First-principles data

Within DFT (r2SCAN), AlOsTiV [No. 216] is found to have a unit cell volume (16 atoms) of 232.3 Å³ and a volume per atom of 14.52 Å³.

Within DFT (r2SCAN), Ac2N4Pa [No. 55] is found to have a unit cell volume (Z = 2) of 251.3 Å³.

Zr3WMn8 [P1] was studied in DFT (r2SCAN), where its unit cell volume equals 189.4 Å³ and its number of formula units Z equals 1.

Ag3LiO4 [No. 10] was studied in DFT (r2SCAN), where its unit cell volume equals 103.0 Å³, its number of formula units Z equals 1 and its volume per atom equals 12.87 Å³.

Within PBE+D3(BJ), AlAsPTl [No. 156] is found to have a unit cell volume of 99.41 Å³ and a number of formula units Z of 1.

AlBrI2 [No. 2] was studied in rVV10, where its unit cell volume equals 303.8 Å³ and its number of atoms in the cell equals 8.

SrTl2O2 [R-3m] was studied in rev-vdW-DF2 (remark: doubtful: it relaxed to a cell whose proportions differ from the given one's by over 8%), where its unit cell volume (hexagonal axes, 15 atoms) equals 314.8 Å³.

Ni2PdSn [No. 225] was studied in r2SCAN+rVV10, where its unit cell volume equals 218.0 Å³, its number of atoms in the cell equals 16 and its volume per atom equals 13.62 Å³.

AlCoCuIn [No. 99] was studied in DFT-PBE, where its unit cell volume (Z = 1) equals 57.68 Å³.

Within HISS, MoNbSi2V [No. 65] is found to have a unit cell volume of 281.3 Å³ and a number of formula units Z of 4.

AlF6LiZn [No. 149] was studied in DFT-PBEsol, where its unit cell volume equals 90.52 Å³, its number of formula units Z equals 1 and its volume per atom equals 10.06 Å³.

Within DFT-PBE, Ga3Al2N2Sb3 [R3m] is found to have a unit cell volume (hexagonal axes) of 630.2 Å³ and a number of atoms in the cell of 30.

Br3Cu2Rb [No. 62] was studied in r2SCAN+rVV10, where its unit cell volume equals 646.3 Å³ and its number of formula units Z equals 4.

Within DFT (r2SCAN), Si2Ta2W [No. 127] is found to have a unit cell volume (Z = 2) of 151.5 Å³.

Within DFT (r2SCAN), Au5Cd4K [No. 123] is found to have a unit cell volume of 210.3 Å³ and a number of atoms in the cell of 10.

In3BAs2Sb2 [P3m1] was studied in DFT (r2SCAN), where its unit cell volume (8 atoms) equals 224.9 Å³ and its volume per atom equals 28.11 Å³.

ScTaCo2Bi2 [Pmn21] was studied in r2SCAN+rVV10, where its unit cell volume equals 224.7 Å³, its number of atoms in the cell equals 12 and its volume per atom equals 18.72 Å³.

Within r2SCAN+D3(BJ), ReS2Te2Ti [No. 156] is found to have a unit cell volume of 133.6 Å³ and a number of formula units Z of 1.

BiFeO6PbTi [No. 44] was studied in DFT (r2SCAN), where its unit cell volume equals 266.6 Å³, its number of formula units Z equals 2 and its volume per atom equals 13.33 Å³.

SrCaSi [Pnma] was studied in PET-OMat-S (machine-learned potential), where its unit cell volume (Z = 4) equals 364.8 Å³.

Within DFT (r2SCAN), B4Co2V [No. 131] is found to have a unit cell volume (Z = 2) of 107.4 Å³.

Within rev-vdW-DF2, SSe5Sn2Zr [No. 156] is found to have a unit cell volume of 234.1 Å³, a number of atoms in the cell of 9 and a volume per atom of 26.01 Å³.

Within DFT-PBEsol, Ag2GePbTe4 [No. 40] is found to have a unit cell volume (Z = 4) of 953.6 Å³.

Within DFT (r2SCAN), NbPd14Ag [P4/mmm] is found to have a unit cell volume (Z = 1) of 242.6 Å³ and a volume per atom of 15.16 Å³.